DFT results

crystal  space group  theory  remark  result
CaAl$_2$O$_4$  P2$_1$/c, #14  r2SCAN  -  mean electron mass 0.44 m_e
PdCu$_4$Zn$_{15}$  P4/mmm, #123  r2SCAN  -  energy of formation -0.11 eV/atom
InAu$_3$O$_6$  P-1, #2  PBEsol  doubtful: it relaxed to a cell whose proportions differ from the given one's by over 8%  static permittivity 12.7
NH$_4$TlBr$_3$  P1, #1  r2SCAN+rVV10  -  energy above hull 21 meV/atom; cohesive energy 2.94 eV/atom; density 4.31 g/cm³; formation energy with spin-orbit coupling -0.604 eV/atom